With SCAN, we obtain for AlCu2InNb8 (P422, #89) (remark: doubtful: it includes the strain energy of another functional's geometry) an energy of mixing ΔE_mix (reference states: Nb4CuIn and Nb4CuAl, both in space group I422) of -10.02 meV/atom.